Simulation summary

Compound & Space group & Functional & Large-polaron binding energy for holes [meV] & Electron Fröhlich polaron binding energy [meV] \\
\hline
NaErS$_{2}$ & R$\bar{3}$m & r2SCAN & 85 & 72 \\
LiNbO3-type ZnSnO$_{3}$ & - & r2SCAN & 290 & 74 \\